{"compound": "rock-salt HfN", "space_group": "Fm-3m", "method": "PET-OMat-S (machine-learned potential)", "cell volume V (Z = 4) [Å³]": 93.20}
{"compound": "TiF4", "space_group": "P21/c", "method": "r²SCAN+rVV10", "cell volume V (Z = 4) [Å³]": 245.6}
{"compound": "VTaC2", "space_group": "P4/mmm", "method": "PET-OMAD-S (machine-learned potential)", "cell volume V (Z = 1) [Å³]": 39.96}
{"compound": "C7H8N2O8", "space_group": "P-1", "method": "r²SCAN+rVV10", "cell volume V [Å³]": 443.5, "number of atoms in the cell": 50, "volume per atom [Å³]": 8.870}
{"compound": "La2PtO5", "space_group": "P21/c", "method": "r2SCAN meta-GGA", "cell volume V [Å³]": 463.4, "number of formula units Z": 4}
{"compound": "WZrN", "space_group": "P4/nmm", "method": "r2SCAN meta-GGA", "cell volume V (6 atoms) [Å³]": 87.05}
{"compound": "SnHf3", "space_group": "Pm-3m", "method": "r2SCAN meta-GGA", "cell volume V [Å³]": 86.12, "number of formula units Z": 1}
{"compound": "Y3La3CaSe8", "space_group": "R-3m", "method": "r²SCAN+rVV10", "cell volume V (hexagonal axes, 45 atoms) [Å³]": 1225}
{"compound": "Ti2CaSrO6", "space_group": "P4/mmm", "method": "r2SCAN meta-GGA", "cell volume V [Å³]": 117.4, "number of atoms in the cell": 10}
{"compound": "Cu2BaP4", "space_group": "I4/mmm", "method": "PET-OMat-S (machine-learned potential)", "cell volume V [Å³]": 270.2, "number of formula units Z": 2}
{"compound": "AlN", "space_group": "Pa-3", "method": "DFT-LDA", "cell volume V [Å³]": 157.0, "number of formula units Z": 8}
{"compound": "V3TiSr4O12", "space_group": "C2/m", "method": "PBE+U", "cell volume V (Z = 2) [Å³]": 482.4}
{"compound": "Ag2Na3F5", "space_group": "I4/mmm", "method": "SevenNet-l3i5 (machine-learned potential)", "cell volume V (20 atoms) [Å³]": 286.6}
{"compound": "Ga4Sb3As", "space_group": "R3m", "method": "GGA-PBE", "cell volume V (hexagonal axes, 24 atoms) [Å³]": 696.2, "volume per atom [Å³]": 29.01}
{"compound": "Zr5In2Si2", "space_group": "Cmce", "method": "r2SCAN meta-GGA", "cell volume V [Å³]": 751.7, "number of formula units Z": 4}
{"compound": "NaGa3", "space_group": "Fm-3m", "method": "MACE-MPA-0 (machine-learned potential)", "cell volume V (16 atoms) [Å³]": 326.8, "volume per atom [Å³]": 20.42}
{"compound": "VLiBeO4", "space_group": "I-4", "method": "optB88-vdW", "cell volume V (14 atoms) [Å³]": 155.4, "volume per atom [Å³]": 11.10}
{"compound": "As2O3", "space_group": "P-3m1", "method": "r2SCAN meta-GGA", "cell volume V (5 atoms) [Å³]": 57.87}
{"compound": "Ga2ZnY3", "space_group": "P4/mmm", "method": "SevenNet-l3i5 (machine-learned potential)", "cell volume V [Å³]": 137.8, "number of formula units Z": 1, "volume per atom [Å³]": 22.96}
{"compound": "O3-CoNaO2", "space_group": "R-3m", "method": "r2SCAN meta-GGA", "cell volume V (hexagonal axes, 12 atoms) [Å³]": 111.3}
{"compound": "rutile IrO2", "method": "GGA-PBEsol", "cell volume V [Å³]": 63.26, "number of formula units Z": 2}
{"compound": "NbW4", "space_group": "C2/m", "method": "DFT-LDA", "cell volume V [Å³]": 157.5, "number of atoms in the cell": 10}
{"compound": "ZrMn2N4", "space_group": "Fd-3m", "method": "r2SCAN meta-GGA", "cell volume V [Å³]": 608.7, "number of atoms in the cell": 56}
{"compound": "NiMnY", "space_group": "Imma", "method": "r2SCAN meta-GGA", "cell volume V (Z = 4) [Å³]": 204.4}
{"compound": "Hf6C2N3", "space_group": "P-31m", "method": "GGA-PBEsol", "cell volume V (11 atoms) [Å³]": 140.1}
{"compound": "SnSrLi2Se4", "space_group": "I-42m", "method": "BLYP", "cell volume V (Z = 2) [Å³]": 452.5, "volume per atom [Å³]": 28.28}
{"compound": "Ta3Nb2", "space_group": "I4/mmm", "method": "optB86b-vdW", "cell volume V (10 atoms) [Å³]": 178.4}
{"compound": "HfSi3O8", "space_group": "C2/m", "method": "GGA-PBE", "cell volume V (Z = 2) [Å³]": 218.4}
{"compound": "WTa", "space_group": "R-3m", "method": "EAM (force field)", "cell volume V (hexagonal axes, 6 atoms) [Å³]": 105.1}
{"compound": "GeBiTe3", "space_group": "P-31m", "method": "r²SCAN+D3(BJ)", "cell volume V [Å³]": 341.4, "number of atoms in the cell": 10, "volume per atom [Å³]": 34.14}
{"compound": "MgMnNi4Au2N2", "space_group": "I4/mmm", "method": "r2SCAN meta-GGA", "remark": "not the ground state", "cell volume V (20 atoms) [Å³]": 235.0, "volume per atom [Å³]": 11.75}
{"compound": "Ir2NaP2", "space_group": "P3121", "method": "r2SCAN meta-GGA", "cell volume V [Å³]": 262.2, "number of atoms in the cell": 15}